{"compound": "TiMo3Se2Te6", "space_group": "P3m1", "method": "vdW-DF2", "unit-cell volume [Å³]": 341.9, "number of formula units Z": 1, "volume per atom [Å³]": 28.49}
{"compound": "Rb2PdOSe", "space_group": "Imm2", "method": "GGA-PBEsol", "unit-cell volume (10 atoms) [Å³]": 233.6}
{"compound": "NaGe3P3", "space_group": "P4/m", "method": "r²SCAN+rVV10", "unit-cell volume [Å³]": 719.0, "number of atoms in the cell": 28}
{"compound": "Pt7Sn3", "space_group": "C2/m", "method": "r²SCAN", "unit cell volume (Z = 2) [Å³]": 338.6}
{"compound": "Zn2VSe4", "space_group": "I-4", "method": "r²SCAN", "volume of the conventional unit cell [Å³]": 339.7, "number of formula units Z": 2}
{"compound": "Fr2CaH4", "space_group": "I4/mmm", "method": "GGA-PBEsol", "unit cell volume [Å³]": 321.8, "number of atoms in the cell": 14, "volume per atom [Å³]": 22.99}
{"compound": "In2GaPBi2", "space_group": "F222", "method": "r²SCAN", "volume of the unit cell (24 atoms) [Å³]": 762.4, "volume per atom [Å³]": 31.77}
{"compound": "Co2NiAl6", "space_group": "P-3m1", "method": "LDA", "unit cell volume (9 atoms) [Å³]": 129.6, "volume per atom [Å³]": 14.40}
{"compound": "BaSrTiSnO6", "space_group": "Pmmm", "method": "SevenNet-0+D3(BJ) (machine-learned potential)", "volume of the unit cell [Å³]": 132.3, "number of atoms in the cell": 10}
{"compound": "Lu3Pt3InSn2", "space_group": "Amm2", "method": "GGA-PBE", "volume of the conventional unit cell (18 atoms) [Å³]": 382.6}
{"compound": "CoSbTe", "space_group": "P21/c", "method": "GGA-PBEsol", "volume of the unit cell (12 atoms) [Å³]": 243.1, "volume per atom [Å³]": 20.26}
{"compound": "Y2Fe3Os", "space_group": "R-3m", "method": "GGA-PBE", "unit cell volume (hexagonal axes) [Å³]": 298.8, "number of formula units Z": 3}
{"compound": "Ta3Ge2Si4", "space_group": "C222", "method": "PET-OMat-S (machine-learned potential)", "unit cell volume (Z = 2) [Å³]": 275.1}
{"compound": "In4GeS3", "space_group": "I4/mmm", "method": "r²SCAN", "unit cell volume (16 atoms) [Å³]": 354.0, "volume per atom [Å³]": 22.13}
{"compound": "CuC2O2N4H", "space_group": "P212121", "method": "r²SCAN+rVV10", "unit cell volume (40 atoms) [Å³]": 458.8}
{"compound": "SnGeO4", "space_group": "P-421m", "method": "PET-OMat-S (machine-learned potential)", "unit-cell volume [Å³]": 133.9, "number of formula units Z": 2}
{"compound": "δ-Ni2Al3", "method": "r²SCAN", "unit-cell volume [Å³]": 67.44, "number of atoms in the cell": 5}
{"compound": "Ba4Fe2Po2O11", "space_group": "Cm", "method": "r²SCAN", "volume of the conventional unit cell (38 atoms) [Å³]": 638.8}
{"compound": "In2NbS2", "space_group": "R3m", "method": "r²SCAN+rVV10", "conventional cell volume (hexagonal axes, Z = 3) [Å³]": 327.4}
{"compound": "VCr3Fe5", "space_group": "Imm2", "method": "MACE-MPA-0 (machine-learned potential)", "conventional cell volume [Å³]": 213.6, "number of atoms in the cell": 18, "volume per atom [Å³]": 11.86}
{"compound": "SiC", "space_group": "P6_3/mmc", "method": "PW91", "unit cell volume (Z = 2) [Å³]": 34.68}
{"compound": "K2OsBr6", "space_group": "C2/m", "method": "r²SCAN", "unit cell volume (Z = 2) [Å³]": 561.4}
{"compound": "CaB2O3F2", "space_group": "P31m", "method": "GGA-PBEsol", "volume of the unit cell (8 atoms) [Å³]": 74.23}
{"compound": "Ag2Zn3Al3", "space_group": "R32", "method": "r²SCAN+SOC", "unit cell volume (hexagonal axes) [Å³]": 378.5, "number of formula units Z": 3}
{"compound": "TaCo3", "space_group": "R-3m", "method": "PET-OMat-S (machine-learned potential)", "conventional cell volume (hexagonal axes) [Å³]": 432.2, "number of formula units Z": 9}
{"compound": "2H-AlP", "method": "PET-MAD-S 1.6 (machine-learned potential)", "unit cell volume [Å³]": 82.38, "number of atoms in the cell": 4}
{"compound": "TaNbInC", "space_group": "P-6m2", "method": "r²SCAN", "unit cell volume (Z = 2) [Å³]": 125.5}
{"compound": "L12 Co3Pt", "method": "r²SCAN", "volume of the conventional unit cell (Z = 1) [Å³]": 48.84}
{"compound": "YB6", "space_group": "Pm-3m", "method": "GGA-PBE", "conventional cell volume [Å³]": 68.66, "number of formula units Z": 1}
{"compound": "Cs3VCO8", "space_group": "Cm", "method": "GGA-PBE", "volume of the unit cell (26 atoms) [Å³]": 522.1}
{"compound": "FeVO4", "space_group": "F-43m", "method": "GGA-PBE", "volume of the unit cell (24 atoms) [Å³]": 558.0}
{"compound": "HfTiN2", "space_group": "P4/mmm", "method": "r²SCAN", "volume of the conventional unit cell [Å³]": 42.68, "number of formula units Z": 1}